Calculated properties

formula	space group	method	result	experiment
olivine FePO<sub>4</sub>	Pnma	r²SCAN+U	square root of the per-axis mean-square displacement (MSD) of Fe at 298 K 0.071 Å; square root of the per-axis mean-square displacement (MSD) of P at 298 K 0.066 Å; square root of the per-axis mean-square displacement (MSD) of O at 298 K 0.084 Å	-
Br1 Gd3 S8 Si2	C2/c	DFT (r2SCAN)	rigidity modulus 18.4 GPa; Young's modulus 49.8 GPa; Poisson coefficient 0.35; ρ<sub>calc</sub> 4.55 g/cc; incompressibility K 53.9 GPa; universal anisotropy 2.3	density = 4.632 g/cm³ (single crystal, calculated from X-ray cell)
Cr1 Cs1 Li1 O4	P2<sub>1</sub>/c	DFT (r2SCAN)	unsigned quadrupole coupling constant (QCC) of Li 0.024 MHz; highest nuclear quadrupole resonance frequency of lithium 0.012 MHz; principal EFG component V<sub>zz</sub> at the Cr site -0.41 ×10²¹ V/m²; (V<sub>xx</sub> − V<sub>yy</sub>)/V<sub>zz</sub> at the Cr site 0.85; unsigned quadrupole coupling constant (QCC) of Cr 1.48 MHz; highest nuclear quadrupole resonance frequency of chromium 0.826 MHz	-
Ir1 O4 Ru1	Cmmm	hybrid DFT (HSE06)	magnitude of the largest Ru magnetic moment within atomic spheres 1.01 Bohr magnetons; magnitude of the largest Ir magnetic moment within atomic spheres 0.35 Bohr magnetons	-